Simulation summary

TiSi3C4 (R3m) by GFN1-xTB (tight binding) => conventional cell volume (hexagonal axes) 270.8 Å³, number of atoms in the cell 24
Sr2MnO3Cl (P4/nmm) by r²SCAN => volume of the unit cell (Z = 2) 219.7 Å³